Computed values

Calculations on a H interstitial defect (H_i) in wurtzite InAs with HSE yield a transition level above valence band (+1/0) of 0.47 eV and a transition level below conduction band (+1/0) of 0.00 eV.

With r²SCAN+rVV10 with HSE06 band edges, we obtain for Nb on V's site in V2O5 (Pnma) (site 4c at 0.37 0.25 0.02) a transition level above valence band (+2/0) of 1.13 eV and a transition level below conduction band (+2/0) of 2.43 eV.

With r²SCAN with HSE06 band edges, we obtain for a vacant Zn site (Va_Zn) in AgZnPO4 (P21/c, No. 14) (remark: further charges may be stable) a transition level above valence band (-1/-2) of 2.32 eV and a transition level below conduction band (-1/-2) of 1.27 eV.

With r²SCAN with HSE06 band edges, we obtain for a H interstitial defect (H_i) in chalcopyrite ZnGeAs2 (I-42d, No. 122) a transition level above valence band (+1/-1) of 0.74 eV and a transition level below conduction band (+1/-1) of 0.29 eV.

Calculations on Cl at the O position (Cl_O) in Ag2Ti4O9 (C2/m, No. 12) (Wyckoff site 4i, x = 0.48, y = 0, z = 0.14) with r²SCAN with HSE06 band edges yield a transition level above valence band (+1/0) of 2.36 eV and a transition level below conduction band (+1/0) of 0.81 eV.

Calculations on V on Sn's site in Mg4SnSe6 (Cc) with r²SCAN+rVV10 with HSE06 band edges yield a transition level above valence band (+1/0) of 1.23 eV, a transition level below conduction band (+1/0) of 1.45 eV, a transition level above valence band (0/-1) of 1.85 eV and a transition level below conduction band (0/-1) of 0.83 eV.

With HSE, we obtain for Sn on Sb's site in SbAsO4 (P21/m) a transition level above valence band (+1/0) of 1.46 eV, a transition level below conduction band (+1/0) of 3.24 eV, a transition level above valence band (0/-1) of 1.93 eV and a transition level below conduction band (0/-1) of 2.78 eV.

With DD-RSH-CAM, we obtain for Li at the Be position (Li_Be) in BeGeN2 (Pna21, No. 33) (remark: further charges may be stable) a transition level above valence band (0/-1) of 0.94 eV and a transition level below conduction band (0/-1) of 4.74 eV.

With r²SCAN with HSE06 band edges, we obtain for N at the O position (N_O) in triclinic Mg2V2O7 (Wyckoff site 2i, x = 0.29, y = 0.58, z = 0.04) (remark: further charges may be stable) a transition level above valence band (+3/+1) of 1.39 eV, a transition level below conduction band (+3/+1) of 2.93 eV, a transition level above valence band (+1/-1) of 2.14 eV and a transition level below conduction band (+1/-1) of 2.18 eV.

With HSE, we obtain for N on O's site next to Sc on Zr's site in monoclinic ZrO2 (P21/c) (remark: N_O–Sc_Zr(+4) may not be converged; the host may rearrange around N_O–Sc_Zr(+3)) a transition level above valence band (+4/+3) of 1.20 eV and a transition level below conduction band (+4/+3) of 4.01 eV.

With r²SCAN with HSE06 band edges, we obtain for a Cu interstitial (Cu_i) in chalcopyrite CuGaS2 (remark: further charges may be stable) a transition level above valence band (+1/-1) of 2.07 eV and a transition level below conduction band (+1/-1) of 0.07 eV.

Calculations on a H interstitial defect (H_i) in wadsleyite (Mg2SiO4) with DD-RSH-CAM yield a transition level above valence band (+1/-1) of 6.27 eV and a transition level below conduction band (+1/-1) of 2.57 eV.

Calculations on As at the Se position (As_Se) in Sb2Se3 (C2/m, No. 12) (Wyckoff site 4i, x = 0.47, y = 0, z = 0.71) with r²SCAN+rVV10 with HSE06 band edges yield a transition level above valence band (0/-1) of 0.00 eV and a transition level below conduction band (0/-1) of 0.83 eV.

Calculations on Sb on Ge's site in Ge3Si13 (P1) (site 1a at 0.5 0.82 0.06) with HSE (remark: further charges may be stable) yield a transition level above valence band (+1/0) of 1.08 eV and a transition level below conduction band (+1/0) of 0.03 eV.

Calculations on Ga on N's site in ScGa7N8 (Cm) (site 2a at 0.69 0 0.0) with DD-RSH-CAM (remark: further charges may be stable) yield a transition level above valence band (-1/-2) of 3.59 eV and a transition level below conduction band (-1/-2) of 0.18 eV.

With HSE, we obtain for F at the Te position (F_Te) in ordered Cd0.75Zn0.25Te (I-42m, No. 121) a transition level above valence band (+1/-1) of 1.28 eV and a transition level below conduction band (+1/-1) of 0.43 eV.

With HSE, we obtain for F at the O position paired with Si at the Hf position (F_O–Si_Hf) in ordered Hf0.5Zr0.5O2 (Pc, No. 7) (ordered alloy structure) (remark: some electrons of F_O–Si_Hf(-2) may be the host's own; some electrons of F_O–Si_Hf(-3) may be the host's own) a transition level above valence band (-2/-3) of 5.37 eV and a transition level below conduction band (-2/-3) of 0.21 eV.

With r²SCAN with HSE06 band edges, we obtain for a vacant Te site (Va_Te) in carlfriesite (CaTe3O8) (Wyckoff position 8f (0.22, 0.09, 0.86)) (remark: further charges may be stable) a transition level above valence band (-3/-4) of 1.82 eV and a transition level below conduction band (-3/-4) of 1.87 eV.

Calculations on a Be substitutional paired with a C interstitial (Be_C–C_i) in C (Fd-3m, No. 227) with HSE (remark: Be_C–C_i(+2) has rearranged away from the named sites; Be_C–C_i(0) has rearranged away from the named sites) yield a transition level above valence band (+2/0) of 2.81 eV and a transition level below conduction band (+2/0) of 2.50 eV.

Calculations on S vacancy in Cu2Al2Te3S (C2) with r²SCAN+rVV10 with HSE06 band edges yield a transition level above valence band (0/-1) of 1.40 eV, a transition level below conduction band (0/-1) of 0.66 eV, a transition level above valence band (-1/-2) of 1.77 eV and a transition level below conduction band (-1/-2) of 0.29 eV.

With r²SCAN with HSE06 band edges, we obtain for C at the O position (C_O) in kieserite (MgSO4·H2O) (Wyckoff position 8f (0.03, 0.3, 0.1)) a transition level above valence band (-1/-2) of 5.45 eV and a transition level below conduction band (-1/-2) of 2.22 eV.

With r²SCAN with HSE06 band edges, we obtain for Cl at the O position (Cl_O) in O3-NaRhO2 (remark: further charges may be stable) a transition level above valence band (+1/0) of 2.11 eV and a transition level below conduction band (+1/0) of 1.11 eV.

Calculations on a vacant N site (Va_N) in Ca3HfZr2N6 (C2/m, No. 12) (Wyckoff site 4i, x = 0.17, y = 0, z = 0.06) with r²SCAN with HSE06 band edges (remark: further charges may be stable) yield a transition level above valence band (+3/+2) of 0.38 eV and a transition level below conduction band (+3/+2) of 1.03 eV.

With r²SCAN, we obtain for N at the O position paired with Si at the Hf position (N_O–Si_Hf) in ferroelectric orthorhombic HfO2 (remark: some electrons of N_O–Si_Hf(-2) may be the host's own; some electrons of N_O–Si_Hf(-3) may be the host's own) a transition level above valence band (-2/-3) of 4.67 eV.